[DFT (r2SCAN)] Li2WO4 (P-1): volume of the unit cell (Z = 2) = 172.9 Å³
[DFT (r2SCAN)] LaCu13 (Fm-3c): volume of the unit cell = 1512 Å³, number of atoms in the cell = 112
[DFT (PBE)] CoAl (R-3m): volume of the unit cell (hexagonal axes, Z = 3) = 74.57 Å³, volume per atom = 12.43 Å³
[DFT (r2SCAN)] tetragonal Ba2DyCu3O6: volume of the unit cell (Z = 1) = 175.9 Å³
[DFT (r2SCAN)] NaMnS2 (Pmn21): volume of the unit cell (Z = 2) = 152.1 Å³, volume per atom = 19.01 Å³
[DFT (PBE)] LaAu (Cmcm): volume of the unit cell = 219.9 Å³, number of formula units Z = 4
[DFT (r2SCAN)] KCr3S3 (P6_3/m): volume of the unit cell = 290.6 Å³, number of formula units Z = 2
[DFT (LDA)] MgZn3Bi2S (P4/mmm): volume of the unit cell (Z = 1) = 173.8 Å³
[HSEsol+SOC] MgTi2Zn (P4mm): volume of the unit cell = 67.77 Å³, number of formula units Z = 1
[DFT (r2SCAN)] IrCuB (Fdd2): volume of the unit cell = 561.1 Å³, number of atoms in the cell = 48
[HSE03] TiWGe2Si2 (F222): volume of the unit cell (Z = 4) = 348.8 Å³
[PBE0] RbF3 (R-3m): volume of the unit cell (hexagonal axes) = 298.7 Å³, number of atoms in the cell = 12
[DFT (LDA)] Mg3HgSe2Te2 (R3m): volume of the unit cell (hexagonal axes) = 711.8 Å³, number of atoms in the cell = 24
[DFT (PBE)] LiGaSe2 (Cm): volume of the unit cell = 193.6 Å³, number of atoms in the cell = 8, volume per atom = 24.20 Å³
[PET-OMat-S (machine-learned potential)] CaLi2 (I4/mmm): volume of the unit cell = 163.5 Å³, number of formula units Z = 2
[hybrid DFT (HSE06)] Nb4Mo3Pt (Pmmm): volume of the unit cell (8 atoms) = 131.7 Å³